cubic lead selenide (100)/cubic boron arsenide (100) by r²SCAN+rVV10 → interface dipole -0.701 eV